Simulation summary

Crystal & Space group & Method & Result \\
\hline
Y6Ag2In & Immm & r2SCAN & volume of the conventional unit cell 1020 Å³; number of formula units Z 4 \\
monoclinic V$_{2}$TaS$_{3}$Se$_{3}$ & Cm & rev-vdW-DF2 & cell volume (18 atoms) 347.9 Å³ \\
rhombohedral Ag$_{2}$PdMg$_{4}$ & R$\bar{3}$m & r2SCAN & conventional cell volume (hexagonal axes) 401.5 Å³; number of atoms in the cell 21 \\
La6GeSi2 & Immm & r2SCAN & unit-cell volume (36 atoms) 1074 Å³; volume per atom 29.84 Å³ \\
W5Si3-type V$_{5}$Si$_{3}$ & - & BEEF-vdW & unit cell volume 416.6 Å³; number of atoms in the cell 32 \\
WMoSe2Te2 & P3m1 & PBE+D3(BJ) & unit cell volume 131.6 Å³; number of formula units Z 1 \\
orthorhombic Sc$_{2}$SiO$_{5}$ & Cmc2$_{1}$ & r²SCAN+rVV10 & volume of the unit cell 363.1 Å³; number of atoms in the cell 32; volume per atom 11.35 Å³ \\
Sn2Mo3F13 & P-1 & PBE & volume of the conventional unit cell (18 atoms) 330.3 Å³ \\
K2Hg3Ge2S8 & C2 & PET-MAD-S 1.6 (machine-learned potential) & conventional cell volume 795.0 Å³; number of formula units Z 2 \\
trigonal GaIn$_{2}$N$_{3}$ & P3m1 & PBEsol & unit-cell volume 169.3 Å³; number of atoms in the cell 12 \\
monoclinic PuPb$_{2}$TlCl$_{8}$ & P2/m & r²SCAN+U & cell volume (12 atoms) 399.8 Å³ \\
trigonal Zn$_{5}$CdS$_{3}$Se$_{3}$ & P3m1 & PBEsol & unit cell volume 259.8 Å³; number of atoms in the cell 12 \\